{"formula": "sodium octahydrotriborate (NaB3H8)", "sg": "Pmmn, #59", "xc": "r2SCAN+rVV10", "electrons per atom (filled shells, B 2p)": 2.6, "band centre from the valence band top (filled shells, B 2p) [eV]": -2.14, "electrons per atom (filled shells, H 1s)": 1.0, "band centre from the valence band top (filled shells, H 1s) [eV]": -2.89}